We ran PET-OMat-S (machine-learned potential) on AgMn2AlO4 (I-42m) (remark: not the ground state) and found that its volume of the conventional unit cell is 216.5 Å³ and its number of formula units Z is 2.